First-principles data

formula & space group & theory & mean atomic volume [Å^3/atom] \\
\hline
V$_2$OF$_5$ & C2, monoclinic & r2SCAN+U & 16.8 \\